intermetallic Sc3AuAl2, film with its surfaces parallel to the (110) planes, about 10 Å thick, with Zn for the outermost Al by HSE06 -> theoretical band gap 0.0 eV
CaScCuTe3 (calcium scandium copper telluride) in P2_1/m by r²SCAN+rVV10 -> theoretical band gap 0.4 eV
Ag2P2O7 in C2/c by HSE06 -> theoretical band gap 2.0 eV
ScTa2Ru5B2 (scandium tantalum ruthenium boride) in Cmmm by r²SCAN -> theoretical band gap 0.0 eV